DFT results

1. Ca2LaCu4 (R-3m): r2SCAN+rVV10 net magnetic moment 0.00 μB per formula unit
2. Ba2CoSb2 (Ibam): r2SCAN+rVV10 net magnetic moment 0.00 μB per formula unit
3. K3Cr2O4F4 (C2): r2SCAN+U net magnetic moment 3.00 μB per formula unit
4. alpha-CsSnBr3: r2SCAN+rVV10 net magnetic moment 0.00 μB per formula unit
5. Li3Fe4ZnO8 (P-1): DFT-r2SCAN (remark: another spin order may be lower) net magnetic moment 0.58 μB per formula unit
6. Rb2MoO4 (C2/m): DFT-r2SCAN net magnetic moment 0.00 μB per formula unit
7. MnBi (P6_3/mmc): revTPSS net magnetic moment 3.37 μB per formula unit
8. MnGe2SeTe2 (Immm): TM (remark: not the ground state) net magnetic moment 5.00 μB per formula unit